compound  symmetry  functional  C$_{V}$ at 50 K [J/(mol K)]  C$_{V}$ at 100 K [J/(mol K)]  C$_{V}$ at 200 K [J/(mol K)]  C$_{V}$ at 298 K [J/(mol K)]  C$_{V}$ at 600 K [J/(mol K)]  C$_{V}$ at 1000 K [J/(mol K)]
CaCd$_{2}$As$_{2}$  P$\bar{3}$m1, #164  r2SCAN  52.0  94.0  115.5  120.5  123.5  124.5